First-principles data

Compound  Space group  System  Theory  Remark  Result  measured
La3Ir8Sn  R3m  -  DFT (r2SCAN)  -  plasma frequency 2.37 eV; rms Fermi velocity 2.01 ×10⁵ m/s; resistivity times mean free path 19.1 ×10⁻¹⁶ Ω m²; lowest plasma frequency 2.31 eV; highest plasma frequency 2.40 eV; resistivity times mean free path along best axis 18.6 ×10⁻¹⁶ Ω m²  -
Na4MgTeO6  C2  v_Na center, Wyckoff position 2a (0, 0, 0)  r2SCAN with HSE06 band edges  further charges may be stable  emission width at 300 K (electron capture at charge 0) 0.76 eV  -
C4H7N3O2S  P2/c  -  r2SCAN+rVV10  -  hole mass (along b) 2.8 m_e  -
RbKTiCl6  I-4  -  DFT (r2SCAN)  -  formation energy -2.10 eV/atom  -
Ca2ThNpN4  P2/m  -  DFT (r2SCAN)  -  formation energy -1.56 eV/atom  -
RhIrGe4  C2/c  -  DFT (r2SCAN)  -  states at the Fermi level per eV per atom of its element (Rh 4d) 0.29; states at the Fermi level per eV per atom of its element (Ir 5d) 0.34; states at the Fermi level per eV per atom of its element (Ge 4s) 0.061; states at the Fermi level per eV per atom of its element (Ge 4p) 0.33  -
Sc2Pd3Cu2  C2/m  -  DFT (r2SCAN)  -  bulk modulus 131 GPa  -
MnSn4Se5  I4  -  DFT (r2SCAN)  -  density 5.76 g/cm³; energy above competing phases 65 meV/atom; cohesive energy 3.38 eV/atom  -
Ca2Rh2CuSi3  Amm2  -  DFT (r2SCAN)  -  elastic constant (C44) 56.3 GPa; elastic constant (C55) 58.8 GPa; elastic constant (C66) 84.0 GPa  -
Ca2Bi2O7  Imma  n-type carriers  r2SCAN + spin-orbit coupling  The undoped crystal's own electrons and holes change the coefficient by 10 μV/K or more up to 10¹⁸ per cm³ at 900 K, and the second set's often at heavier doping and lower temperature too. Those values hang on the gap, and on giving electrons and holes the same relaxation time. r2SCAN usually makes a gap too narrow. HSE06 gives these bands a gap of 1.93 eV  highest power factor over relaxation time (300 K) 2.2 ×10¹⁰ W/(m K² s); highest power factor over relaxation time (600 K) 6.1 ×10¹⁰ W/(m K² s); highest power factor over relaxation time (900 K) 11 ×10¹⁰ W/(m K² s)  -
V2MoCr  P4/mmm  -  DFT (r2SCAN)  -  lattice constant a 2.979 Å; lattice constant c 5.967 Å; density 7.835 g/cm³; mean distance to the nearest neighbour 2.563 Å; shortest distance between two atoms 2.543 Å  -
Sc2PdPtGa4  Amm2  -  DFT (r2SCAN)  -  reflectance (450 nm) 50 %; reflectance (550 nm) 51 %; reflectance (633 nm) 53 %; reflectance (650 nm) 53 %  -
ordered In0.5Ga0.5  P21/m  -  DFT (r2SCAN)  -  resistivity times mean free path along worst axis 10.7 ×10⁻¹⁶ Ω m²  -
Sc2MnSi  Amm2  -  DFT (r2SCAN)  -  field gradient Vzz (Mn) 4.24 ×10²¹ V/m²; field gradient's asymmetry (Mn) 0.09; quadrupole coupling size (Mn) 33.8 MHz; highest NQR line (Mn) 10.1 MHz; field gradient Vzz (Si) 3.77 ×10²¹ V/m²; field gradient's asymmetry (Si) 0.32  -
ScCoRuGe  F-43m  -  DFT (r2SCAN)  -  states at the Fermi level 0.099 per eV per atom  -
AgSnO(AsO4)  C2/c  (100) surface, ending in O over O and AgSnOAs, from the bulk band edges  hybrid DFT (HSE06)  -  surface electron affinity 4.95 eV  -
Na2GeIr2S6  C2/m  -  r2SCAN shifted to the HSE06 gap  -  refractive index at long wavelengths 2.79; electronic permittivity 7.78; refractive index at 589 nm 3.09; birefringence at long wavelengths 0.551; birefringence at 589 nm 0.782; onset of direct absorption at 1 per μm 2.66 eV  -
Ta4CrSi3(001) surface  I4/mcm  -  DFT (r2SCAN)  -  surface energy 2.94 J/m2  -
MgGaVO4  P4122  -  r2SCAN+U  -  energy above hull 0.0 meV/atom; density 4.81 g/cm³  -
NbGaGe  Cmcm  -  DFT (r2SCAN)  -  plasma frequency 3.05 eV; rms Fermi velocity 4.92 ×10⁵ m/s; resistivity times mean free path 27.1 ×10⁻¹⁶ Ω m²; lowest plasma frequency 2.58 eV; highest plasma frequency 3.75 eV; resistivity times mean free path along best axis 18.7 ×10⁻¹⁶ Ω m²  -
CaSc2O4  Fd-3m  -  DFT (r2SCAN)  -  density 3.46 g/cm³; energy above competing phases 25 meV/atom; cohesive energy 6.74 eV/atom  CaSc2O4 (Pnma): density = 3.89 g/cm³
Mn3Se4  P63/m  non-spin-polarized  SCAN  doubtful: it includes the strain energy of another functional's geometry  energy relative to the ferromagnetic start 1359 meV per Mn atom  -
La2Rh3PdSn4  P-4m2  -  DFT (r2SCAN)  -  states at the Fermi level per eV per atom of its element (La 5d) 0.80; states at the Fermi level per eV per atom of its element (La 4f) 0.090; states at the Fermi level per eV per atom of its element (Rh 4d) 0.67; states at the Fermi level per eV per atom of its element (Pd 4d) 0.35; states at the Fermi level per eV per atom of its element (Sn 5s) 0.047; states at the Fermi level per eV per atom of its element (Sn 5p) 0.48  -
VIr3In2  P4/mmm  -  DFT (r2SCAN)  -  states at Fermi level with spin-orbit coupling 0.57 per eV per atom  -